{"compound": "cubic LaInF6", "space_group": "Fm-3m, no. 225", "system": "CB electrons", "method": "r²SCAN + SOC", "Seebeck coefficient α for a doping density of 1e+18/cm³ at 900 K [uV/K]": -609, "Seebeck coefficient α for a doping density of 1e+19/cm³ at 900 K [uV/K]": -412, "Seebeck coefficient α for a doping density of 1e+20/cm³ at 900 K [uV/K]": -220, "Seebeck coefficient α for a doping density of 1e+21/cm³ at 900 K [uV/K]": -66}
{"compound": "ZrSn2O6", "space_group": "P-31m", "system": "electrons", "method": "HSE06 + SOC", "maximum S²σ/τ at 300 K for abs(S) ≥ 100 μV/K [×10¹⁰ W/(m K² s)]": 2.5}